NaFeH₄ (Cmmm, orthorhombic) by LDA (remark: another spin order may be lower) -> total magnetic moment per formula unit 1.77 μB
BaZn₂O₃ (Immm, orthorhombic) by HSE -> net magnetisation per formula unit 0.00 Bohr magnetons
ZrScFePd (I4/mmm, tetragonal) by vdW-DF-cx (remark: another spin order may be lower) -> net moment 0.52 μB/formula unit
V₂WMoS₈ (P3m1, trigonal) by LDA -> magnetic moment 0.00 μB per formula unit